First-principles data

When tetragonal Al6CrMn (space group P4/mmm, No. 123) is calculated with MACE-MPA-0 (machine-learned potential), the volume of the unit cell is 111.8 Å³, the number of formula units Z is 1 and the volume per atom is 13.97 Å³.

When triclinic Sn4Ni3 (space group P-1, No. 2) is calculated with MACE-MPA-0 (machine-learned potential), the volume of the unit cell (7 atoms) is 128.1 Å³.

When monoclinic Ga3In3Sb2As2P2 (space group Cm, No. 8) is calculated with PET-MAD-S 1.6 (machine-learned potential), the volume of the unit cell is 636.2 Å³, the number of atoms in the cell is 24 and the volume per atom is 26.51 Å³.

When hexagonal molybdenum(III) bromide (space group P63/mcm, No. 193) is calculated with r2SCAN+U+rVV10, the volume of the unit cell (8 atoms) is 239.2 Å³.

We ran r2SCAN on orthorhombic Be4SrBaP4 (space group Cmmm, No. 65) and found that its volume of the unit cell is 349.8 Å³, its number of formula units Z is 2 and its volume per atom is 17.49 Å³.

When trigonal NiFeMn (space group P3m1, No. 156) is calculated with PBEsol, the volume of the unit cell is 30.50 Å³, the number of formula units Z is 1 and the volume per atom is 10.17 Å³.

When monoclinic Ga2MnCl8 (space group Pc, No. 7) is calculated with r2SCAN+U+rVV10, the volume of the unit cell (22 atoms) is 561.7 Å³.

We ran r2SCAN on tetragonal Zn3Co (space group I4/mmm, No. 139) and found that its volume of the unit cell (8 atoms) is 101.8 Å³ and its volume per atom is 12.73 Å³.

When monoclinic Al2Nb3ZrC2 (space group Cm, No. 8) is calculated with r2SCAN, the volume of the unit cell is 725.3 Å³ and the number of atoms in the cell is 48.

When hexagonal KGeBi (space group P63mc, No. 186) is calculated with PBEsol, the volume of the unit cell (Z = 2) is 200.5 Å³.

We ran r2SCAN on tetragonal Pb4GeS3Se2 (space group I4mm, No. 107) and found that its volume of the unit cell is 541.0 Å³ and its number of atoms in the cell is 20.

We ran PBE on sillimanite (Al2SiO5) (space group Pnma, No. 62) and found that its volume of the unit cell is 343.7 Å³ and its number of atoms in the cell is 32.